DFT results

Ta2W3Ge (space group No. 65) | PET-OMAD-S (machine-learned potential) | cell volume per atom 16.0 Å³ per atom
Ti2FeAl2 (space group No. 141) | r²SCAN | reflectivity (450 nm) 56 % | reflectivity (550 nm) 57 % | reflectivity (633 nm) 59 % | reflectivity (650 nm) 60 %
half-Heusler ScRhTe, cobalt atom occupying a rhodium lattice site, 1 of 8 replaced | HSE (remark: doubtful: it includes the strain energy of another functional's geometry) | energy of substitution 1.93 eV
SrCa2Ni (space group No. 12) | r²SCAN | ΔE_hull 61 meV per atom | cohesive energy 2.66 eV per atom | volumetric mass density 2.77 g/cc
V2Mn21C6 (space group No. 1) | r²SCAN | cell volume per atom 10.6 Å³ per atom
La2ZnScS5 (space group No. 36) | r²SCAN | shear modulus of elasticity 39.1 GPa | E 100 GPa | lateral contraction ratio ν 0.28 | volumetric mass density 4.68 g/cc | K 76.7 GPa | universal anisotropic index 0.46
La2CS (space group R-3m) | r²SCAN | CIELAB lightness L* 56 | CIELAB red-green coordinate a* 5 | CIELAB b* 0.00 | chroma C* 5
monoclinic gallium oxide, carbon atom occupying an oxygen lattice site neighboring interstitial hydrogen | r²SCAN (remark: C_O–H_i(+5) may not be converged; the host may rearrange around C_O–H_i(+5)) | metastable (+5/+4) thermodynamic transition level above the valence band edge 0.94 eV
gallium niobate (space group No. 12) | r²SCAN | ⟨q_Bader⟩(Ga) 2.05 e | ⟨q_Bader⟩(Nb) 2.86 e | ⟨q_Bader⟩(O) -1.23 e
amorphous Al63Hf15Zr15Y7 oxynitride with 40% N | r²SCAN with HSE06's shift (remark: a learned potential made the glass) | calculated E_g (Tauc) 3.80 eV | refractive index at 633 nm 2.092
Ti5O (space group No. 15) | phonons alone in r²SCAN, at 300 K | electronic mean free path ℓ at T = 300 K from r²SCAN, with any spin–orbit coupling correction included 2.4 nm | phonon-limited electrical resistivity at 300 K 115.25 micro-ohm cm
C9H5N3 (space group No. 14), phosphorus atom occupying a nitrogen lattice site, Wyckoff 4e, x = 0.38, y = 0.04, z = 0.66, equilibrated with the competing phases the compound would decompose into | r²SCAN+rVV10 with HSE06 band edges | defect formation energy ΔH_D,q (q = 0, E_F = E_V) 2.04 eV
VRh3 (111) (Pm-3m) on SnS2 (0001) (P-3m1) | r²SCAN+rVV10 | shortest distance across the interface 2.21 angstrom | interfacial dipole energy -0.87 eV
hexagonal GST124 | HSE | calculated band-gap energy 0.53 eV
Eu2ZnO2BrCl (space group No. 107) | r²SCAN shifted to the HSE06 gap | calculated E_onset − E_g 0.23 eV | direct absorption onset at α = 10 μm⁻¹ 3.46 eV | α_dir(589 nm) 0.00 per μm | ideal solar cell efficiency for a 0.5 μm thick absorber with direct absorption only 11.3 %
β-potassium carbonate, nitrogen atom occupying an oxygen lattice site, crystallographic site 8f, atomic coordinates (0.17, 0.4, 0.69) | r²SCAN with HSE06 band edges | number of unpaired spins in charge state 0 1 | number of unpaired spins in charge state -1 0.00
CoIrPt2 (space group No. 160) | r²SCAN | ρλ figure of merit along the worst transport axis 23.2 ×10⁻¹⁶ Ω m²
Sb2TeSe2 (space group R-3m), (0001) surface | r²SCAN+rVV10 | surface energy 0.16 J/m^2
CoSi (100) (P213)/InGaP2 (100) (P-4m2) [zincblende (110)] interface | r²SCAN+rVV10 with HSE06 band edges (remark: this method failed a lab check: a barrier's change between two metals on one substrate) | n-type barrier height 0.87 eV | p-type barrier height 0.91 eV
Sr6Mg7H26 (space group No. 12) | r²SCAN | cell volume per atom 11.8 Å³ per atom
KAcSiS4 (space group No. 11) | HSE | calculated band-gap energy 3.84 eV
AgInSnSe4 (space group No. 82) | r²SCAN+rVV10 | ΔE_f -0.47 eV per atom
Zr10IrVO24 (space group No. 1) | r²SCAN+U | K_0 192 GPa
NaAgS2O3·H2O (space group No. 7) | r²SCAN | mean Na Bader volume 8.4 Å³ | mean Ag Bader volume 24.0 Å³ | mean H Bader volume 2.1 Å³ | mean S Bader volume 15.1 Å³ | mean O Bader volume 17.2 Å³